Computed values

compound & space group & system & functional & magnetization M [μ_B/atom] \\
\hline
trigonal TaVC & P3m1, No. 156 & - & r2SCAN & 0.0 \\
rhombohedral ScO₂H & R3̄m, No. 166 & - & r2SCAN & 0.0 \\
tetragonal V₂In & I4/mmm, No. 139 & - & r2SCAN+rVV10 & 0.0 \\
Y3Ga & I-4 & - & r2SCAN & 0.5 \\
tetragonal YMg₃₀MnO₃₂ & P4/mmm, No. 123 & - & r2SCAN+U & 0.1 \\
GdIr2Ga2 & I4/mmm & +1% uniaxial strain along [001] & PBEsol & 1.4 \\
La3Au3Bi4 & I-43d & - & r2SCAN & 0.0 \\
monoclinic K₂LiUTe₄ & P2/m, No. 10 & - & r2SCAN+rVV10 & 0.0 \\
triclinic YNiNbO₅ & P1, No. 1 & - & r2SCAN+U & 0.0 \\
orthorhombic Y₄GeTe₃ & Cmmm, No. 65 & - & r2SCAN & 0.0 \\
rhombohedral V₆WO₁₂ & R3̄, No. 148 & lattice parameters set to In₆WO₁₂ values & r2SCAN & 0.6 \\
tetragonal MnRh₃Ir₁₂ & P4/mmm, No. 123 & - & r2SCAN & 0.0 \\